BiMo2F11 (Ibam, no. 72) by r2SCAN+U (remark: has imaginary modes) => wavenumber of the most imaginary phonon mode -40 cm^-1, highest phonon frequency ω_max 656 cm^-1
Ag3CuSi2Te6 (P1, no. 1) by r2SCAN+rVV10 => enthalpy of formation -0.1 eV atom⁻¹
Sc2NbAlB8 (P6/mmm, no. 191) by DFT (r2SCAN) => mean interband ε″ (800–2500 nm) 22
Sr5Mg (P4/mmm), on the lattice of Ca5Mg by DFT (PBEsol) => near-Fermi-level density of states (DOS, window half-width ≈ 0.2 eV) 1.169 states/eV per atom, direction-averaged Drude plasma frequency 2.072 eV, ħω_p,ab 2.341 eV, Drude plasma frequency for light polarized along c 1.386 eV, ρ × λ (directional average) 34.12 10⁻¹⁶ Ω m², basal-plane resistivity scaling figure of merit (ρ_0λ) 28.52 10⁻¹⁶ Ω m²